DFT results

r2SCAN+rVV10 with HSE06 band edges gives an O dopant on an As site in As1 In1 Te1 Zn1 in R3m, no. 160 (in the growth that favours it most) a formation energy with Fermi level at valence band top (charge +1) of 1.10 eV, a formation energy with Fermi level at valence band top (charge 0) of 1.97 eV, a formation energy with Fermi level at valence band top (charge -1) of 2.93 eV and a formation energy with Fermi level at valence band top (charge -2) of 4.83 eV.
r2SCAN with HSE06 band edges predicts that interstitial P in Al7BN8 in Cm (in the growth that favours it most) has a formation energy with Fermi level at valence band top (charge -2) of 12.56 eV and a formation energy with Fermi level at valence band top (charge -3) of 16.55 eV.
r2SCAN+rVV10 with HSE06 band edges gives antisite Se on the In sublattice in Ge1 In2 Se1 in I-42d, no. 122 (in the growth that favours it most) a formation energy with Fermi level at valence band top (charge +3) of 3.13 eV, a formation energy with Fermi level at valence band top (charge +2) of 2.69 eV, a formation energy with Fermi level at valence band top (charge +1) of 2.42 eV, a formation energy with Fermi level at valence band top (charge 0) of 2.46 eV and a formation energy with Fermi level at valence band top (charge -1) of 2.94 eV.
r2SCAN with HSE06 band edges gives a N dopant on a Se site in HgRh2Se4 (mercury rhodium selenide) in Fd-3m, no. 227 (in the growth that favours it most) a formation energy with Fermi level at valence band top (charge +1) of 3.58 eV, a formation energy with Fermi level at valence band top (charge 0) of 3.92 eV and a formation energy with Fermi level at valence band top (charge -1) of 4.33 eV.
r2SCAN with HSE06 band edges predicts that a native O interstitial in InVO4 (indium vanadium oxide) in Cmcm, no. 63 (in the growth that favours it most) has a formation energy with Fermi level at valence band top (charge +2) of 1.23 eV, a formation energy with Fermi level at valence band top (charge +1) of 1.05 eV, a formation energy with Fermi level at valence band top (charge 0) of 2.75 eV, a formation energy with Fermi level at valence band top (charge -1) of 6.06 eV and a formation energy with Fermi level at valence band top (charge -2) of 9.44 eV.
r2SCAN with HSE06 band edges predicts that a Co dopant on a Sn site in alpha-PbO2-type SnO2 (in the growth that favours it most) (remark: further charges may be stable) has a formation energy with Fermi level at valence band top (charge +1) of 0.73 eV, a formation energy with Fermi level at valence band top (charge 0) of 2.02 eV, a formation energy with Fermi level at valence band top (charge -1) of 4.25 eV and a formation energy with Fermi level at valence band top (charge -2) of 7.83 eV.
r2SCAN with HSE06 band edges gives antisite B on the N sublattice in B1 N3 Sr3 in P4/mmm, no. 123 (site 2g at 0 0 0.34, in the growth that favours it most) (remark: further charges may be stable) a formation energy with Fermi level at valence band top (charge -1) of 5.36 eV and a formation energy with Fermi level at valence band top (charge -2) of 6.20 eV.
r2SCAN with HSE06 band edges gives a native Mg interstitial in HP-clinoenstatite MgSiO3 (in the growth that favours it most) (remark: further charges may be stable) a formation energy with Fermi level at valence band top (charge +2) of -3.42 eV, a formation energy with Fermi level at valence band top (charge +1) of 1.24 eV and a formation energy with Fermi level at valence band top (charge 0) of 5.13 eV.
r2SCAN with HSE06 band edges gives Na vacancy in Na3AgO2 in Ibam (site 8g at 0 0.26 0.25, in the growth that favours it most) (remark: further charges may be stable) a formation energy with Fermi level at valence band top (charge -1) of 1.39 eV.
r2SCAN with HSE06 band edges predicts that a Cl dopant on an O site in B4 O7 Sn1 in Pmn21, no. 31 (site 2a at 0 0.77 0.34, in the growth that favours it most) (remark: further charges may be stable) has a formation energy with Fermi level at valence band top (charge +1) of 1.32 eV, a formation energy with Fermi level at valence band top (charge 0) of 5.52 eV and a formation energy with Fermi level at valence band top (charge -1) of 10.54 eV.
r2SCAN+rVV10 with HSE06 band edges predicts that the Se vacancy in Ag2 Cd1 S2 Se2 Sn1 in Fmm2, no. 42 (in the growth that favours it most) (remark: further charges may be stable) has a formation energy with Fermi level at valence band top (charge 0) of 1.60 eV.
r2SCAN with HSE06 band edges predicts that a N dopant on a S site in MgS (magnesium sulfide) in R3m, no. 160 (site 3a at 0 0 0.08, in the growth that favours it most) has a formation energy with Fermi level at valence band top (charge 0) of 2.44 eV and a formation energy with Fermi level at valence band top (charge -1) of 3.81 eV.
r2SCAN with HSE06 band edges predicts that a Tb dopant on a Na site in KNaS (potassium sodium sulfide) in Pnma, no. 62 (in the growth that favours it most) (remark: further charges may be stable) has a formation energy with Fermi level at valence band top (charge +2) of -3.84 eV and a formation energy with Fermi level at valence band top (charge +1) of -1.18 eV.
r2SCAN with HSE06 band edges predicts that N on O's site in Ca2BiGaO6 in P21/c (site 4e at 0.36 0.21 0.05, in equilibrium with the phases into which the crystal would decompose) has a formation energy with Fermi level at valence band top (charge +2) of 2.05 eV, a formation energy with Fermi level at valence band top (charge 0) of 5.81 eV and a formation energy with Fermi level at valence band top (charge -1) of 8.13 eV.
r2SCAN with HSE06 band edges predicts that a Sn dopant on a Te site in O2 Te1 in Fdd2, no. 43 (in the growth that favours it most) (remark: further charges may be stable) has a formation energy with Fermi level at valence band top (charge 0) of 2.48 eV, a formation energy with Fermi level at valence band top (charge -1) of 4.80 eV and a formation energy with Fermi level at valence band top (charge -2) of 7.24 eV.
r2SCAN with HSE06 band edges predicts that a H interstitial in cubic ZrOS (in the growth that favours it most) has a formation energy with Fermi level at valence band top (charge +1) of -0.37 eV and a formation energy with Fermi level at valence band top (charge -1) of 5.15 eV.
r2SCAN with HSE06 band edges gives Sb on Sn's site in MgSnN2 in Pna21 (in equilibrium with the phases into which the crystal would decompose) a formation energy with Fermi level at valence band top (charge +1) of -1.17 eV and a formation energy with Fermi level at valence band top (charge 0) of 1.07 eV.
r2SCAN with HSE06 band edges predicts that the Te vacancy in pyrite-type RuTe2 (in the growth that favours it most) has a formation energy with Fermi level at valence band top (charge +2) of 1.84 eV, a formation energy with Fermi level at valence band top (charge +1) of 2.37 eV and a formation energy with Fermi level at valence band top (charge 0) of 3.07 eV.
r2SCAN+rVV10 with HSE06 band edges predicts that the Sc vacancy in Ba1 Cu1 Sc1 Se1 Te2 in Cmcm, no. 63 (in the growth that favours it most) (remark: further charges may be stable) has a formation energy with Fermi level at valence band top (charge +1) of 2.26 eV, a formation energy with Fermi level at valence band top (charge -1) of 2.48 eV and a formation energy with Fermi level at valence band top (charge -3) of 3.01 eV.
r2SCAN with HSE06 band edges gives antisite Zn on the Ag sublattice in Ag2 Se4 Si1 Zn1 in I-4, no. 82 (site 2a at 0 0 0, in the growth that favours it most) a formation energy with Fermi level at valence band top (charge +1) of -0.49 eV, a formation energy with Fermi level at valence band top (charge 0) of 1.46 eV and a formation energy with Fermi level at valence band top (charge -1) of 4.10 eV.
r2SCAN+rVV10 with HSE06 band edges predicts that the Se vacancy in Al1 Ba2 Sb1 Se5 in Cmc21, no. 36 (site 4a at 0 0.29 0.01, in the growth that favours it most) (remark: further charges may be stable) has a formation energy with Fermi level at valence band top (charge +2) of -0.21 eV, a formation energy with Fermi level at valence band top (charge +1) of 0.88 eV and a formation energy with Fermi level at valence band top (charge 0) of 1.81 eV.
r2SCAN with HSE06 band edges gives N on Se's site in AgScSe2 in P-3m1 (in the growth that favours it most) a formation energy with Fermi level at valence band top (charge 0) of 2.54 eV and a formation energy with Fermi level at valence band top (charge -1) of 2.55 eV.
r2SCAN+rVV10 with HSE06 band edges gives the Cu vacancy in Cd1 Cu2 Se2 Si1 Te2 in Fmm2, no. 42 (in the growth that favours it most) a formation energy with Fermi level at valence band top (charge 0) of 0.51 eV and a formation energy with Fermi level at valence band top (charge -1) of 0.55 eV.
r2SCAN with HSE06 band edges predicts that Cl on O's site in monoclinic WO3 in P21/c (site 4e at 0.22 0.04 0.51, in the growth that favours it most) (remark: further charges may be stable) has a formation energy with Fermi level at valence band top (charge +1) of -1.51 eV.